crystal, space group, functional, result
AlInN2, R-3m, r2SCAN, lowest optical phonon at the zone centre (negative if imaginary) 190.2 cm⁻¹; mean lattice thermal conductivity at 300 K 13.60 W/(m K); lattice thermal conductivity across the c axis at 300 K 13.11 W/(m K); lattice thermal conductivity along the c axis at 300 K 14.60 W/(m K); mean lattice thermal conductivity at 300 K with a single isotope of each element 13.62 W/(m K)
Al2CuNiLa, P4/nmm, r2SCAN, interband ε2 (0.5 eV) 82; interband ε2 (0.75 eV) 48; interband ε2 (1 eV) 34; interband ε2 (1.25 eV) 25; interband ε2 (1.5 eV) 17; interband ε2 (2 eV) 12